Simulation summary

r²SCAN+U predicts that Y2ScVO6 in R3 has a shortest V–O bond length of 2.01 Å, a shortest Sc–O bond length of 2.05 Å and a shortest Y–O bond length of 2.23 Å.

r2SCAN predicts that KNaLaTaO₅ in P4/nmm, #129 (temp. 300 K) has a frequency at 50% cumulative lattice thermal conductivity of 46 1/cm and a frequency at 90% cumulative lattice thermal conductivity of 309 1/cm.

r²SCAN shifted to the HSE06 gap predicts that Bi₂ZnO₅ in Pbca, #61 has a refractive index for 589 nm light polarised parallel to the a-axis of 2.76, a b-axis refractive index at 589 nm of 2.80 and a refractive index n_c at 589 nm of 2.64.

r²SCAN with HSE06 band edges predicts that substitutional F on the O site in beta-caesium sulphate (crystallographic site 4c, frac. coords. [0.44, 0.25, 0.59]) has a (0/-) acceptor level above the valence band of 3.93 eV and a (0/-) acceptor level below the conduction band of 3.08 eV.